Simulation summary

- vanadium tungsten nitride V$_{3}$W$_{4}$N$_{7}$ (space group #156): r²SCAN unit cell volume (Z = 1) 133.1 Å³
- Sc$_{6}$SnSb$_{2}$Se$_{3}$ (space group #12): r²SCAN unit cell volume 550.3 Å³, number of formula units Z 2
- Cd2InPN4 (space group Pmn21): PET-OMat-S (machine-learned potential) unit cell volume (16 atoms) 221.7 Å³, volume per atom 13.86 Å³
- InAlBSb$_{3}$ (space group #8): GGA-PBEsol unit cell volume (Z = 2) 323.4 Å³